First-principles data

* HfLiZn (#187), in the HfCuZn lattice: HSE06 hybrid DFT DOS within ~0.2 eV of EF 0.671 states/eV per atom, mean magnitude of the group velocity on the Fermi surface 3.676 10⁵ m/s
* lithium diarsenate (#2): r2SCAN meta-GGA one-dimensional rms displacement of Li atoms at 298 K 0.113 Å, one-dimensional rms displacement of As atoms at 298 K 0.080 Å, one-dimensional rms displacement of O atoms at 298 K 0.103 Å
* PdSe2(001) (Pbca) with a Sr2Nb2O7(010) (Cmc21) overlayer: r2SCAN+rVV10 work per unit area to separate the interface into two free surfaces 0.373 J m-2, minimum atom–atom distance between film and substrate 2.99 Å, interface dipole Δ 0.116 eV
* orthorhombic barium carbonate (#62), conduction electrons: r2SCAN + SOC peak τ-scaled power factor σS²/τ at 600 K 11 ×10¹⁰ W/(m K² s), peak τ-scaled power factor σS²/τ at 900 K 19 ×10¹⁰ W/(m K² s)
* Ca4PbO5 (#79): SevenNet-0 (machine-learned potential) (remark: without LO-TO splitting) ω_max(Γ) 395 1/cm
* HfMoP (#189): r2SCAN meta-GGA DOS at the Fermi level 0.33 per eV per atom
* lithium indate (#166): SevenNet-l3i5 (machine-learned potential) cell volume per atom 14.0 Å³/atom
* LaSe2F (#2): r2SCAN meta-GGA E above hull 67 meV/atom, E_coh per atom 4.92 eV per atom, ρ_calc 5.48 g/cm^3